Computed values

Fe(110) on HfO2(111) (baddeleyite structure)
functional: r2SCAN+rVV10
remark: this method failed a lab check: a work of adhesion's change between two substrates
work of separation: 1.70 J/m2
adhesion work (no more than twice the surface energy of the metal): 1.70 J/m2
wetting angle: 114 °

α-Pt2Si (100) on GaSe (0001) [P63/mmc]
functional: r2SCAN+rVV10
remark: this method failed a lab check: work of separation
work of separation: 0.50 J/m2

P-4m2 AlGaAs2(100) [zincblende (110)] on Pm-3m CsPbCl3(110), fit 2
functional: r2SCAN+rVV10
work of separation: 0.591 J/m2
minimum distance across the interface d_min: 2.21 Å
dipole potential step across the interface: 0.482 eV

Pm-3m Pd3Sn(100) on Pm-3m Cu3Au(100)
functional: r2SCAN+rVV10
work of separation: 3.51 J/m2
minimum distance across the interface d_min: 2.48 Å
Φ(Pd3Sn) − Φ(Cu3Au): 0.46 eV

hexagonal Hf (0001) on C15 YNi2 (111)
functional: r2SCAN+rVV10
work of separation: 3.27 J/m2
minimum distance across the interface d_min: 2.52 Å
Φ(Hf) − Φ(YNi2): 0.773 eV

Cu (111)/V-terminated V2AlC (0001) stack
functional: r2SCAN+rVV10
work of separation: 4.27 J/m2
adhesion work (no more than twice the surface energy of the metal): 3.71 J/m2
wetting angle: 0 °
vertical distance across the interface: 2.18 Å

fcc Cu (110) on orthorhombic BiInO3 (010)
functional: r2SCAN+rVV10
remark: this method failed a lab check: work of separation
work of separation: 1.52 J/m2

orthorhombic ScAlN2 (010) [wurtzite (10-10)] on rock-salt NaH (100)
functional: r2SCAN+rVV10
work of separation: 1.01 J/m2
minimum distance across the interface d_min: 2.11 Å
dipole potential step across the interface: 0.44 eV

orthorhombic Pd3Te2 (010) on cubic antiperovskite Ca3PN (110)
functional: r2SCAN+rVV10
remark: this method failed a lab check: work of separation
work of separation: 1.56 J/m2

C2/c GdNbO4(22-1) on R-3m Sb2Te3(0001), fit 2
functional: r2SCAN+rVV10
work of separation: 0.385 J/m2
minimum distance across the interface d_min: 2.83 Å
dipole potential step across the interface: 0.284 eV

Pd (001)/ZnTiO3 (10−14) stack
functional: r2SCAN+rVV10
remark: this method failed a lab check: a work of adhesion's change between two substrates
work of separation: 1.26 J/m2
adhesion work (no more than twice the surface energy of the metal): 1.26 J/m2
wetting angle: 114 °

cubic MgAl2O4 (110) on cubic SrTiO3 (110)
functional: r2SCAN+rVV10
work of separation: 2.73 J/m2
minimum distance across the interface d_min: 1.83 Å
dipole potential step across the interface: 0.508 eV